DFT results

Y2Ni4AuGe3 (P-4m2) by DFT-r2SCAN → reflectivity at 450 nm 45 %, reflectivity at 550 nm 56 %, reflectivity at 633 nm 56 %, reflectivity at 650 nm 55 %
NaInGe (F-43m) by DFT-r2SCAN → reflectivity at 450 nm 53 %, reflectivity at 550 nm 40 %, reflectivity at 633 nm 42 %, reflectivity at 650 nm 42 %
Rh2NbSn (I4/mmm) by DFT-r2SCAN → reflectivity at 450 nm 55 %, reflectivity at 550 nm 50 %, reflectivity at 633 nm 50 %, reflectivity at 650 nm 50 %
MgNi2P (Cmcm) by DFT-r2SCAN → reflectivity at 450 nm 39 %, reflectivity at 550 nm 51 %, reflectivity at 633 nm 52 %, reflectivity at 650 nm 52 %
Zn2InGa (Cmcm) by DFT-r2SCAN → reflectivity at 450 nm 87 %, reflectivity at 550 nm 86 %, reflectivity at 633 nm 85 %, reflectivity at 650 nm 85 %
La5YAl6 (Immm) by DFT-r2SCAN → reflectivity at 450 nm 65 %, reflectivity at 550 nm 58 %, reflectivity at 633 nm 61 %, reflectivity at 650 nm 62 %
TaNb6Sb (Pm-3) by DFT-r2SCAN → reflectivity at 450 nm 58 %, reflectivity at 550 nm 59 %, reflectivity at 633 nm 62 %, reflectivity at 650 nm 62 %
La2Cu4Ga3Ge (P-4m2) by DFT-r2SCAN → reflectivity at 450 nm 50 %, reflectivity at 550 nm 54 %, reflectivity at 633 nm 57 %, reflectivity at 650 nm 58 %
Ti4AlC2Bi (P-6m2) by DFT-r2SCAN → reflectivity at 450 nm 42 %, reflectivity at 550 nm 49 %, reflectivity at 633 nm 53 %, reflectivity at 650 nm 53 %
La6AsP5 (C2/m) by r2SCAN+rVV10 → reflectivity at 450 nm 30 %, reflectivity at 550 nm 31 %, reflectivity at 633 nm 33 %, reflectivity at 650 nm 34 %
Sr2ZnAl3 (Cm) by DFT-r2SCAN → reflectivity at 450 nm 58 %, reflectivity at 550 nm 59 %, reflectivity at 633 nm 57 %, reflectivity at 650 nm 55 %
CaPt6B4 (P-3m1) by DFT-r2SCAN → reflectivity at 450 nm 38 %, reflectivity at 550 nm 42 %, reflectivity at 633 nm 52 %, reflectivity at 650 nm 53 %
Hf4Zn3In (Pmmm) by DFT-r2SCAN → reflectivity at 450 nm 48 %, reflectivity at 550 nm 49 %, reflectivity at 633 nm 51 %, reflectivity at 650 nm 52 %
Nb5Zn (P4/mmm) by DFT-r2SCAN → reflectivity at 450 nm 56 %, reflectivity at 550 nm 62 %, reflectivity at 633 nm 63 %, reflectivity at 650 nm 64 %
skutterudite BaPt4Ge12 by DFT-r2SCAN → reflectivity at 450 nm 50 %, reflectivity at 550 nm 43 %, reflectivity at 633 nm 45 %, reflectivity at 650 nm 48 %
CaZn4Si3 (P4/mmm) by DFT-r2SCAN → reflectivity at 450 nm 58 %, reflectivity at 550 nm 55 %, reflectivity at 633 nm 56 %, reflectivity at 650 nm 56 %
PdBi2 (I4/mmm) by r2SCAN+rVV10 → reflectivity at 450 nm 62 %, reflectivity at 550 nm 61 %, reflectivity at 633 nm 62 %, reflectivity at 650 nm 63 %
Pd5Al2Ge (Pbam) by DFT-r2SCAN → reflectivity at 450 nm 48 %, reflectivity at 550 nm 54 %, reflectivity at 633 nm 56 %, reflectivity at 650 nm 56 %
Zr5PdSb3 (P6_3/mcm) by DFT-r2SCAN → reflectivity at 450 nm 42 %, reflectivity at 550 nm 49 %, reflectivity at 633 nm 53 %, reflectivity at 650 nm 53 %
HfTiIr6 (P4/mmm) by DFT-r2SCAN → reflectivity at 450 nm 63 %, reflectivity at 550 nm 57 %, reflectivity at 633 nm 50 %, reflectivity at 650 nm 50 %
MgNi6Si6 (P6/mmm) by DFT-r2SCAN → reflectivity at 450 nm 43 %, reflectivity at 550 nm 45 %, reflectivity at 633 nm 53 %, reflectivity at 650 nm 54 %
Ti3Nb (Pmmn) by DFT-r2SCAN → reflectivity at 450 nm 56 %, reflectivity at 550 nm 58 %, reflectivity at 633 nm 58 %, reflectivity at 650 nm 58 %
Ti4Sb2AsP (P-3m1) by DFT-r2SCAN → reflectivity at 450 nm 48 %, reflectivity at 550 nm 47 %, reflectivity at 633 nm 45 %, reflectivity at 650 nm 46 %
rock-salt YSe (Fm-3m) by DFT-r2SCAN → reflectivity at 450 nm 21 %, reflectivity at 550 nm 61 %, reflectivity at 633 nm 78 %, reflectivity at 650 nm 80 %
PdAu2 (R-3m) by DFT-r2SCAN → reflectivity at 450 nm 53 %, reflectivity at 550 nm 61 %, reflectivity at 633 nm 65 %, reflectivity at 650 nm 66 %
CoNi (R-3m) by DFT-r2SCAN → reflectivity at 450 nm 63 %, reflectivity at 550 nm 62 %, reflectivity at 633 nm 66 %, reflectivity at 650 nm 67 %
Y3Rh8Sn (R3m) by DFT-r2SCAN → reflectivity at 450 nm 55 %, reflectivity at 550 nm 66 %, reflectivity at 633 nm 71 %, reflectivity at 650 nm 71 %
Nb3P (I-4) by DFT-r2SCAN → reflectivity at 450 nm 55 %, reflectivity at 550 nm 57 %, reflectivity at 633 nm 59 %, reflectivity at 650 nm 59 %
Ca2CoCuN (P4/mmm) by DFT-r2SCAN → reflectivity at 450 nm 45 %, reflectivity at 550 nm 44 %, reflectivity at 633 nm 48 %, reflectivity at 650 nm 48 %
Sc3AuAl2 (P4/mmm) by DFT-r2SCAN → reflectivity at 450 nm 49 %, reflectivity at 550 nm 55 %, reflectivity at 633 nm 57 %, reflectivity at 650 nm 57 %
Sr2Ag3ZnGe4 (P-4m2) by DFT-r2SCAN → reflectivity at 450 nm 44 %, reflectivity at 550 nm 36 %, reflectivity at 633 nm 49 %, reflectivity at 650 nm 52 %
Zn7Al6 (R-3m) by DFT-r2SCAN → reflectivity at 450 nm 90 %, reflectivity at 550 nm 91 %, reflectivity at 633 nm 91 %, reflectivity at 650 nm 91 %